DFT results

hybrid DFT (HSE06) predicts that Ge1 Pd1 Y2 in Amm2 has a calculated E$_{g}$ of 0.00 eV.